DFT results

Compound; Symmetry; Method; Result
BaAs3; P21/c; SevenNet-0 (machine-learned potential); unit-cell volume (16 atoms) 454.7 Å³
Nb9Sn4C6; R-3m; DFT-PBEsol; "unit-cell volume (hexagonal axes) 822.5 Å³; number of atoms in the cell 57"
orthorhombic Pt₂CuAl₃; Cmmm; PET-OMat-S (machine-learned potential); unit-cell volume (12 atoms) 171.4 Å³
orthorhombic Cu₂MnSiSe₂Te₂; Fmm2; DFT-HSE06; unit-cell volume (32 atoms) 793.3 Å³
Al5P2As2Sb; Cm; DFT-HSE06; unit-cell volume (20 atoms) 460.7 Å³
monoclinic CsLiCdF₄; P2₁/m; DFT-r2SCAN; unit-cell volume (14 atoms) 229.5 Å³
trigonal InGa₃Sb₂; P-3m1; rSCAN; "unit-cell volume 144.1 Å³; number of formula units Z 1; volume per atom 24.02 Å³"
tetragonal RbCuPS₄; I4/mcm; r2SCAN+rVV10; unit-cell volume (28 atoms) 790.2 Å³
orthorhombic HfNb₂B₄; Immm; DFT-r2SCAN; "unit-cell volume 150.5 Å³; number of atoms in the cell 14"
S; C2/c; rev-vdW-DF2; unit-cell volume (8 atoms) 193.0 Å³
hexagonal YAgSi; P-6m2; OFR2; unit-cell volume (3 atoms) 60.22 Å³
Ta2V3W; R-3m; revTPSS; unit-cell volume (hexagonal axes, Z = 3) 274.9 Å³